crystal & space group & functional & result \\
\hline
LaGa$_{3}$ & Pmmn & r²SCAN+SOC & volume of the unit cell (8 atoms) 173.1 Å³ \\
Sr$_{2}$ZrSe$_{4}$ & P$\bar{6}$2m & r²SCAN & volume of the unit cell 580.2 Å³; number of atoms in the cell 21; volume per atom 27.63 Å³ \\
Tl$_{8}$RuP$_{7}$O$_{16}$F$_{16}$ & Amm2 & r²SCAN+rVV10 & volume of the unit cell 1591 Å³; number of atoms in the cell 96; volume per atom 16.57 Å³ \\
W$_{2}$Si$_{3}$ & Fmmm & PET-OMAD-S (machine-learned potential) & volume of the unit cell 286.8 Å³; number of formula units Z 4 \\
Hf$_{3}$Zr$_{2}$RuN$_{6}$ & P3m1 & r²SCAN & volume of the unit cell (Z = 1) 143.1 Å³; volume per atom 11.92 Å³ \\
Au4In3Sn3 & P2/c & r²SCAN & volume of the unit cell (Z = 2) 479.6 Å³ \\
CuNiCoSnS$_{4}$ & P$\bar{4}$2$_{1}$m & r²SCAN+rVV10 & volume of the unit cell (Z = 2) 300.0 Å³ \\
BeCd$_{2}$SSe$_{2}$ & Imm2 & HSE06 & volume of the unit cell 280.5 Å³; number of atoms in the cell 12 \\
Mg$_{2}$Co$_{3}$O$_{5}$ & Imm2 & rigid-ion Morse (force field) & volume of the unit cell 241.1 Å³; number of atoms in the cell 20; volume per atom 12.06 Å³ \\
TiAsH & F$\bar{4}$3m & HSE06 & volume of the unit cell (12 atoms) 187.4 Å³ \\
NdMn9Si4 & I4/mcm & GGA-PBE & volume of the unit cell (Z = 4) 720.7 Å³; volume per atom 12.87 Å³ \\
BaBeSi & P6$_{3}$/mmc & r²SCAN & volume of the unit cell (Z = 2) 146.5 Å³ \\